r2SCAN meta-GGA predicts that the (30-1) face of N-niobium pentoxide (O termination above NbO2, from the bulk band edges) has a surface electron affinity of 4.93 eV. As measured, Nb2O5 (phase not stated) has a surface electron affinity of 4.25 eV.
HSE06 hybrid DFT gives the (011) face of strontium metaphosphate [P2_1/c, #14] (a half-occupied layer of O termination above O, PO, a half-occupied layer of O and O, from the bulk band edges) a surface electron affinity of 3.16 eV.
r2SCAN meta-GGA gives the (110) face of Ba4SbBr5 [C2/m, #12] (19.0 Å film) a surface electron affinity of 2.25 eV.
HSE06 hybrid DFT predicts that the (101) surface of Sr2CuGaO3S [P4/nmm] (ending in O over Ga, from the bulk band edges) has a surface electron affinity of 2.42 eV.
HSE06 hybrid DFT gives the (010) face of CdZn4Se4Te [Imm2, #44] (8.2 Å film) a surface electron affinity of 3.59 eV.
r2SCAN+rVV10 gives the (010) face of SrCaZnSb2 [Cmc2_1, #36] (Sr termination above Sb, from the bulk band edges) a surface electron affinity of 2.24 eV.
r2SCAN meta-GGA predicts that the (20-1) face of dysprosium oxysulfate [C2/c, #15] (2 O termination above O, from the bulk band edges) (remark: 4f levels left out) has a surface electron affinity of 1.07 eV.
DFT (PBEsol) predicts that the (100) face of La3Pd2Si2N3 [I4/mmm, #139] (3.9 Å film) has a surface electron affinity of 1.83 eV.